First-principles data

| Crystal | Symmetry | Theory | Cell volume (Z = 2) [Å³] |
|---|---|---|---|
| calcium pyrosulfate | P21 | DFT-r2SCAN | 335.6 |